Compound	Symmetry	Method	Result
intermetallic La₂PdCu₄Ga₃	P4̄m2	DFT-r2SCAN	energy above the convex hull 59 meV atom⁻¹; E_coh per atom 4.06 eV/atom; D(EF) 0.59 per eV per atom; bare Sommerfeld coefficient 14.0 mJ/(mol K²); crystallographic density Dx 7.68 g/cc
intermetallic TiTaMo₂	Fm3̄m	DFT-r2SCAN	energy above the convex hull 56 meV atom⁻¹; E_coh per atom 6.08 eV/atom; D(EF) 1.19 per eV per atom; bare Sommerfeld coefficient 11.24 mJ/(mol K²); crystallographic density Dx 10.79 g/cc; formation energy per atom including spin-orbit coupling -0.106 eV/atom
intermetallic MgPt₂Zn₂	C2/m	DFT-r2SCAN	energy above the convex hull 66 meV atom⁻¹; E_coh per atom 3.81 eV/atom; D(EF) 0.32 per eV per atom; bare Sommerfeld coefficient 3.75 mJ/(mol K²); crystallographic density Dx 12.21 g/cc; formation energy per atom including spin-orbit coupling -0.577 eV/atom
intermetallic ScNi₅Al₄	P4/mmm	DFT-r2SCAN	energy above the convex hull 32 meV atom⁻¹; E_coh per atom 4.79 eV/atom; D(EF) 0.53 per eV per atom; bare Sommerfeld coefficient 12.5 mJ/(mol K²); crystallographic density Dx 5.95 g/cc
EuAuAl6	P4/mmm	DFT-r2SCAN	energy above the convex hull 4 meV atom⁻¹; E_coh per atom 3.77 eV/atom; D(EF) 0.25 per eV per atom; bare Sommerfeld coefficient 4.72 mJ/(mol K²); crystallographic density Dx 5.33 g/cc; formation energy per atom including spin-orbit coupling -0.395 eV/atom
iron nickel antimonide (Fe₄Ni₁₅Sb)	P4/mmm	DFT-r2SCAN	energy above the convex hull 19 meV atom⁻¹; E_coh per atom 4.66 eV/atom; D(EF) 0.58 per eV per atom; bare Sommerfeld coefficient 27.4 mJ/(mol K²); crystallographic density Dx 9.07 g/cc; formation energy per atom including spin-orbit coupling -0.111 eV/atom
lead magnesium iron oxide (Pb₂MgFeO₆)	R3	r2SCAN+U	energy above the convex hull 73 meV atom⁻¹; D(EF) 0.05 per eV per atom; bare Sommerfeld coefficient 1.1 mJ/(mol K²); crystallographic density Dx 7.96 g/cc; formation energy per atom including spin-orbit coupling -1.541 eV/atom
molybdenum nickel boride (MoNi₂B₄)	Immm	DFT-r2SCAN	energy above the convex hull 49 meV atom⁻¹; E_coh per atom 5.96 eV/atom; D(EF) 0.41 per eV per atom; bare Sommerfeld coefficient 6.79 mJ/(mol K²); crystallographic density Dx 7.31 g/cc
silver copper sulfide (Ag₅CuS₃)	C2/m	DFT-r2SCAN	energy above the convex hull 82 meV atom⁻¹; E_coh per atom 3.08 eV/atom; D(EF) 0.009 per eV per atom; bare Sommerfeld coefficient 0.18 mJ/(mol K²); crystallographic density Dx 6.48 g/cc
intermetallic Fe₃RuPt₁₂	P4/mmm	DFT-r2SCAN	energy above the convex hull 22 meV atom⁻¹; E_coh per atom 5.75 eV/atom; D(EF) 0.77 per eV per atom; bare Sommerfeld coefficient 29.0 mJ/(mol K²); crystallographic density Dx 18.37 g/cc; formation energy per atom including spin-orbit coupling -0.201 eV/atom
CaLa3Ag2	Pmc21	DFT-r2SCAN	energy above the convex hull 23 meV atom⁻¹; E_coh per atom 3.45 eV/atom; D(EF) 1.08 per eV per atom; bare Sommerfeld coefficient 15.36 mJ/(mol K²); crystallographic density Dx 5.97 g/cc
Pd6SnTeS	I4mm	DFT-r2SCAN	energy above the convex hull 25 meV atom⁻¹; E_coh per atom 4.09 eV/atom; D(EF) 0.51 per eV per atom; bare Sommerfeld coefficient 10.89 mJ/(mol K²); crystallographic density Dx 9.59 g/cc; formation energy per atom including spin-orbit coupling -0.409 eV/atom